Calculated properties

With r2SCAN+rVV10, we obtain for tetragonal Ca4As2O (001) covered by fluorite CaF2 (111) an ideal work of separation (W_sep) of 0.549 J m-2, a shortest interatomic distance across the interface of 2.27 angstrom and an interface dipole potential step ΔV of -0.427 eV.
Calculations on the V_O–C_Si complex in alpha-quartz silica with DFT (r2SCAN) (remark: C_Si–v_O(+2) may not be converged; C_Si–v_O(0) may not be converged; C_Si–v_O(0) has rearranged away from the named sites) yield a (0/2+) level relative to the valence band maximum of 2.90 eV.